* Sc2HfNb3N6 in C2/m: r²SCAN intraband plasma frequency 4.96 eV, rms electron group velocity at EF 6.00 ×10⁵ m/s, figure of merit ρ0λ 12.9 ×10⁻¹⁶ Ω m², minimum plasma frequency 3.29 eV, Drude plasma energy (maximum over directions) 6.17 eV, ρ × λ (best axis) 9.06 ×10⁻¹⁶ Ω m²
* orthorhombic Y2Ni3 in Cmce, no. 64: r²SCAN intraband plasma frequency 2.63 eV, rms electron group velocity at EF 2.73 ×10⁵ m/s, figure of merit ρ0λ 20.7 ×10⁻¹⁶ Ω m², minimum plasma frequency 2.51 eV, Drude plasma energy (maximum over directions) 2.80 eV, ρ × λ (best axis) 17.3 ×10⁻¹⁶ Ω m²
* trigonal NiIrSn2 in P-3m1, no. 164: r²SCAN intraband plasma frequency 6.65 eV, rms electron group velocity at EF 8.58 ×10⁵ m/s, figure of merit ρ0λ 9.73 ×10⁻¹⁶ Ω m², minimum plasma frequency 5.09 eV, Drude plasma energy (maximum over directions) 7.31 eV, ρ × λ (best axis) 8.19 ×10⁻¹⁶ Ω m²
* orthorhombic YZrCu4 in Pmmm, no. 47: r²SCAN intraband plasma frequency 4.57 eV, rms electron group velocity at EF 4.52 ×10⁵ m/s, figure of merit ρ0λ 11.5 ×10⁻¹⁶ Ω m², minimum plasma frequency 4.43 eV, Drude plasma energy (maximum over directions) 4.71 eV, ρ × λ (best axis) 11.2 ×10⁻¹⁶ Ω m²
* tetragonal TiRhPtSn in I-4m2, no. 119: r²SCAN intraband plasma frequency 2.82 eV, rms electron group velocity at EF 4.45 ×10⁵ m/s, figure of merit ρ0λ 30.2 ×10⁻¹⁶ Ω m², minimum plasma frequency 2.59 eV, Drude plasma energy (maximum over directions) 2.92 eV, ρ × λ (best axis) 27.9 ×10⁻¹⁶ Ω m²
* orthorhombic Mg3Pt2Ge3 in Cmcm, no. 63: r²SCAN intraband plasma frequency 4.79 eV, rms electron group velocity at EF 7.39 ×10⁵ m/s, figure of merit ρ0λ 16.6 ×10⁻¹⁶ Ω m², minimum plasma frequency 3.95 eV, Drude plasma energy (maximum over directions) 5.41 eV, ρ × λ (best axis) 13.0 ×10⁻¹⁶ Ω m²
* tetragonal TiCoPdSn in I-4m2, no. 119: r²SCAN intraband plasma frequency 2.52 eV, rms electron group velocity at EF 3.01 ×10⁵ m/s, figure of merit ρ0λ 26.0 ×10⁻¹⁶ Ω m², minimum plasma frequency 2.34 eV, Drude plasma energy (maximum over directions) 2.86 eV, ρ × λ (best axis) 16.3 ×10⁻¹⁶ Ω m²
* monoclinic V2W2Cr in C2/m, no. 12: r²SCAN intraband plasma frequency 5.13 eV, rms electron group velocity at EF 5.09 ×10⁵ m/s, figure of merit ρ0λ 10.4 ×10⁻¹⁶ Ω m², minimum plasma frequency 4.94 eV, Drude plasma energy (maximum over directions) 5.46 eV, ρ × λ (best axis) 9.41 ×10⁻¹⁶ Ω m²
* monoclinic SrCu3Sn2 in C2/m, no. 12: r²SCAN intraband plasma frequency 4.16 eV, rms electron group velocity at EF 6.15 ×10⁵ m/s, figure of merit ρ0λ 18.6 ×10⁻¹⁶ Ω m², minimum plasma frequency 2.54 eV, Drude plasma energy (maximum over directions) 5.81 eV, ρ × λ (best axis) 9.99 ×10⁻¹⁶ Ω m²
* ScNi4Cu8 in I4/mmm: r²SCAN intraband plasma frequency 3.98 eV, rms electron group velocity at EF 3.91 ×10⁵ m/s, figure of merit ρ0λ 13.2 ×10⁻¹⁶ Ω m², minimum plasma frequency 3.97 eV, Drude plasma energy (maximum over directions) 3.99 eV, ρ × λ (best axis) 12.7 ×10⁻¹⁶ Ω m²
* Sc2IrAu in P4/mmm: r²SCAN intraband plasma frequency 5.31 eV, rms electron group velocity at EF 6.57 ×10⁵ m/s, figure of merit ρ0λ 12.0 ×10⁻¹⁶ Ω m², minimum plasma frequency 4.54 eV, Drude plasma energy (maximum over directions) 6.58 eV, ρ × λ (best axis) 7.90 ×10⁻¹⁶ Ω m²
* VMnIr6 in P4/mmm: r²SCAN intraband plasma frequency 5.10 eV, rms electron group velocity at EF 4.22 ×10⁵ m/s, figure of merit ρ0λ 9.04 ×10⁻¹⁶ Ω m², minimum plasma frequency 4.70 eV, Drude plasma energy (maximum over directions) 5.28 eV, ρ × λ (best axis) 8.44 ×10⁻¹⁶ Ω m²
* orthorhombic Am4O3Br4 in Pmm2, no. 25: r²SCAN+rVV10 intraband plasma frequency 0.73 eV, rms electron group velocity at EF 0.86 ×10⁵ m/s, figure of merit ρ0λ 86.8 ×10⁻¹⁶ Ω m², minimum plasma frequency 0.13 eV, Drude plasma energy (maximum over directions) 1.00 eV, ρ × λ (best axis) 50.6 ×10⁻¹⁶ Ω m²
* tetragonal Y5NiAg4 in P4/mmm, no. 123: r²SCAN intraband plasma frequency 4.79 eV, rms electron group velocity at EF 5.62 ×10⁵ m/s, figure of merit ρ0λ 12.5 ×10⁻¹⁶ Ω m², minimum plasma frequency 4.53 eV, Drude plasma energy (maximum over directions) 4.91 eV, ρ × λ (best axis) 11.5 ×10⁻¹⁶ Ω m²
* monoclinic La2CoAgGa in P2_1/m, no. 11: r²SCAN intraband plasma frequency 2.38 eV, rms electron group velocity at EF 2.65 ×10⁵ m/s, figure of merit ρ0λ 25.0 ×10⁻¹⁶ Ω m², minimum plasma frequency 1.97 eV, Drude plasma energy (maximum over directions) 2.74 eV, ρ × λ (best axis) 19.4 ×10⁻¹⁶ Ω m²
* La3Rh2Ga9 in Immm: r²SCAN intraband plasma frequency 2.67 eV, rms electron group velocity at EF 3.90 ×10⁵ m/s, figure of merit ρ0λ 30.3 ×10⁻¹⁶ Ω m², minimum plasma frequency 2.54 eV, Drude plasma energy (maximum over directions) 2.90 eV, ρ × λ (best axis) 26.7 ×10⁻¹⁶ Ω m²
* tetragonal CePt3Si in P4mm, no. 99: r²SCAN intraband plasma frequency 3.16 eV, rms electron group velocity at EF 2.96 ×10⁵ m/s, figure of merit ρ0λ 17.2 ×10⁻¹⁶ Ω m², minimum plasma frequency 2.81 eV, Drude plasma energy (maximum over directions) 3.76 eV, ρ × λ (best axis) 14.0 ×10⁻¹⁶ Ω m²
* tetragonal PtGaO4 in I4_1md, no. 109: r²SCAN intraband plasma frequency 0.82 eV, rms electron group velocity at EF 1.31 ×10⁵ m/s, figure of merit ρ0λ 109 ×10⁻¹⁶ Ω m², minimum plasma frequency 0.61 eV, Drude plasma energy (maximum over directions) 0.90 eV, ρ × λ (best axis) 89.9 ×10⁻¹⁶ Ω m²
* orthorhombic Ni3Pt in Pmm2, no. 25: r²SCAN intraband plasma frequency 5.68 eV, rms electron group velocity at EF 3.59 ×10⁵ m/s, figure of merit ρ0λ 7.17 ×10⁻¹⁶ Ω m², minimum plasma frequency 5.24 eV, Drude plasma energy (maximum over directions) 6.28 eV, ρ × λ (best axis) 5.76 ×10⁻¹⁶ Ω m²
* cubic Sr4Pd in Pm-3m, no. 221: r²SCAN intraband plasma frequency 2.96 eV, rms electron group velocity at EF 4.54 ×10⁵ m/s, figure of merit ρ0λ 27.8 ×10⁻¹⁶ Ω m²
* Pd2Ag3Au4 in C2/m: r²SCAN intraband plasma frequency 6.44 eV, rms electron group velocity at EF 9.71 ×10⁵ m/s, figure of merit ρ0λ 11.9 ×10⁻¹⁶ Ω m², minimum plasma frequency 6.19 eV, Drude plasma energy (maximum over directions) 6.66 eV, ρ × λ (best axis) 11.3 ×10⁻¹⁶ Ω m²
* monoclinic Ba2AgZn3 in Cm, no. 8: r²SCAN intraband plasma frequency 3.62 eV, rms electron group velocity at EF 4.22 ×10⁵ m/s, figure of merit ρ0λ 17.3 ×10⁻¹⁶ Ω m², minimum plasma frequency 3.37 eV, Drude plasma energy (maximum over directions) 3.93 eV, ρ × λ (best axis) 16.3 ×10⁻¹⁶ Ω m²
* tetragonal ScZrRuGa in P4mm, no. 99: r²SCAN intraband plasma frequency 2.53 eV, rms electron group velocity at EF 3.61 ×10⁵ m/s, figure of merit ρ0λ 30.3 ×10⁻¹⁶ Ω m², minimum plasma frequency 2.10 eV, Drude plasma energy (maximum over directions) 3.22 eV, ρ × λ (best axis) 19.7 ×10⁻¹⁶ Ω m²
* Rh2AuAl in P4/mmm: r²SCAN intraband plasma frequency 5.81 eV, rms electron group velocity at EF 5.29 ×10⁵ m/s, figure of merit ρ0λ 8.18 ×10⁻¹⁶ Ω m², minimum plasma frequency 4.20 eV, Drude plasma energy (maximum over directions) 6.47 eV, ρ × λ (best axis) 6.63 ×10⁻¹⁶ Ω m²